Calculations on S on O's site next to interstitial N in monoclinic HfO2 (space group P21/c) with PBE0 (remark: S_O–N_i(-1) can rearrange into a lower defect; S_O–N_i can rearrange into a lower defect; a level of S_O–N_i may be missing) yield a metastable (2-/1-) double acceptor level above the valence band of 3.98 eV.
Calculations on the sulfur vacancy (V_S) in cubic ZnS with r²SCAN yield a metastable (1+/2+) double donor level above the valence band of 1.58 eV and a metastable (0/1+) donor level above the valence band of 0.76 eV.
With HSE, we obtain for scandium replacing zirconium neighboring magnesium replacing zirconium (Sc_Zr–Mg_Zr) in baddeleyite (ZrO2) a metastable (2-/1-) double acceptor level above the valence band of 1.89 eV, a metastable (2-/1-) double acceptor level below the conduction band of 3.32 eV, a metastable (3-/2-) triple acceptor level above the valence band of 1.37 eV and a metastable (3-/2-) triple acceptor level below the conduction band of 3.84 eV.
With r²SCAN, we obtain for La on Zr's site next to Sc on Hf's site in HfZrO4 (space group Pc) (an ordered alloy) a metastable (1-/0) acceptor level above the valence band of 0.52 eV and a metastable (2-/1-) double acceptor level above the valence band of 0.41 eV.